r2SCAN+U+rVV10 gives NiFe$_{2}$Cl$_{6}$ (space group C2, no. 5) a conventional cell volume (Z = 2) of 378.4 Å³ and a volume per atom of 21.02 Å³.
LAK predicts that KBiSe$_{2}$ (space group P4/mbm, no. 127) has a conventional cell volume of 253.5 Å³ and a number of atoms in the cell of 8.
PET-OMat-S (machine-learned potential) gives Hf$_{3}$Ge$_{4}$Si$_{2}$ (space group C222, no. 21) a conventional cell volume of 313.4 Å³ and a number of formula units Z of 2.
r2SCAN+rVV10 gives Y$_{4}$CI$_{5}$ (space group C2/m, no. 12) a conventional cell volume of 610.6 Å³, a number of atoms in the cell of 20 and a volume per atom of 30.53 Å³.
DFT-r2SCAN gives YInGaN3 (space group Imm2) a conventional cell volume (Z = 2) of 148.2 Å³.
DFT-PBE predicts that YPb3 (space group Pm-3m) has a conventional cell volume (Z = 1) of 117.6 Å³.
revPBE predicts that PtWO$_{4}$ (space group P2/c, no. 13) has a conventional cell volume (12 atoms) of 149.5 Å³ and a volume per atom of 12.46 Å³.
PET-OMat-S (machine-learned potential) gives In$_{3}$BP$_{4}$ (space group P$\bar{4}$3m, no. 215) a conventional cell volume (8 atoms) of 175.1 Å³.
DFT-r2SCAN gives IrNi2Si4 (space group R-3m) a conventional cell volume (hexagonal axes) of 283.1 Å³ and a number of atoms in the cell of 21.
DFT (LDA) predicts that MgHg3Se3Te (space group Amm2) has a conventional cell volume (16 atoms) of 472.0 Å³.
PET-OMat-S+D3(BJ) (machine-learned potential) predicts that Ga$_{5}$P$_{4}$As (space group I$\bar{4}$, no. 82) has a conventional cell volume (20 atoms) of 413.6 Å³.
DFT-PBEsol predicts that Zr$_{2}$C (space group P$\bar{3}$m1, no. 164) has a conventional cell volume (Z = 1) of 50.70 Å³.
DFT-r2SCAN gives CsCdGaF6 (space group Imma) a conventional cell volume (Z = 4) of 603.0 Å³ and a volume per atom of 16.75 Å³.
r2SCAN+rVV10 gives LaCuMgTe$_{3}$ (space group Cmcm, no. 63) a conventional cell volume of 640.1 Å³, a number of formula units Z of 4 and a volume per atom of 26.67 Å³.
DFT-r2SCAN predicts that CaAgF$_{4}$ (space group I4$_{1}$/a, no. 88) has a conventional cell volume of 328.8 Å³ and a number of atoms in the cell of 24.
DFT (LDA) predicts that K$_{2}$RbBiCl$_{6}$ (space group Fm$\bar{3}$m, no. 225) has a conventional cell volume of 1401 Å³ and a number of formula units Z of 4.
r2SCAN+rVV10 gives Pt$_{2}$H (space group Cmm2, no. 35) a conventional cell volume of 70.08 Å³ and a number of formula units Z of 2.
PET-OMAD-S (machine-learned potential) gives Bi2O3 (space group Fdd2) a conventional cell volume of 656.6 Å³ and a number of formula units Z of 8.
DFT-PBE predicts that MoRuN2 (space group C2/c) (remark: doubtful: the cells may differ in a second way, such as a distortion that only some of them made, so their differences needn't come from the stated change) has a conventional cell volume (32 atoms) of 317.3 Å³.
DFT-r2SCAN predicts that Sr3Mg2Li2As4 (space group P-3m1) has a conventional cell volume (Z = 1) of 267.2 Å³ and a volume per atom of 24.29 Å³.
MACE-MPA-0 (machine-learned potential) predicts that Nb3Mo2Ru5 (space group P4/mmm) has a conventional cell volume of 156.3 Å³ and a number of atoms in the cell of 10.
DFT-PBEsol gives Sc3Ni2Hg (space group P4/mmm) a conventional cell volume (Z = 1) of 102.3 Å³ and a volume per atom of 17.05 Å³.
DFT-r2SCAN gives Ca5CdSi2 (space group I4/mcm) a conventional cell volume of 927.7 Å³, a number of formula units Z of 4 and a volume per atom of 28.99 Å³.
DFT-PBEsol predicts that Sr2Ag (space group I4/mcm) has a conventional cell volume (Z = 4) of 433.3 Å³.
DFT-r2SCAN predicts that BaSrHfZrO$_{6}$ (space group F$\bar{4}$3m, no. 216) has a conventional cell volume of 574.8 Å³ and a number of formula units Z of 4.
optB88-vdW predicts that Sr$_{2}$HfTiO$_{6}$ (space group C2/m, no. 12) has a conventional cell volume (20 atoms) of 259.9 Å³.
r2SCAN+rVV10 predicts that perovskite KZnF3 (space group Pm-3m) has a conventional cell volume of 65.30 Å³ and a number of formula units Z of 1.
DFT-r2SCAN predicts that V$_{3}$Zn$_{2}$N (space group P4$_{1}$32, no. 213) has a conventional cell volume (24 atoms) of 277.2 Å³.
DFT-PBEsol predicts that InBeN (space group Cmce, no. 64) has a conventional cell volume of 315.9 Å³ and a number of atoms in the cell of 24.
PET-OMat-S (machine-learned potential) gives gamma-MoC a conventional cell volume (Z = 1) of 20.79 Å³.
r2SCAN+U predicts that Ca$_{3}$Cr$_{2}$O$_{7}$ (space group Cmc2$_{1}$, no. 36) has a conventional cell volume of 541.0 Å³, a number of formula units Z of 4 and a volume per atom of 11.27 Å³.
DFT-PBEsol gives RbH$_{8}$AlN$_{4}$ (space group P4/n, no. 85) a conventional cell volume (28 atoms) of 264.6 Å³.